First-principles data

[r2SCAN+rVV10] I4LiPbRb (P21/m, no. 11): mean Bader basin volume (Rb) = 30.8 Å³, mean Bader basin volume (Li) = 3.8 Å³, mean Bader basin volume (Pb) = 27.6 Å³, mean Bader basin volume (I) = 52.9 Å³
[r2SCAN+U] BiNi2FeO6 (R3): magnetisation = 0.53 T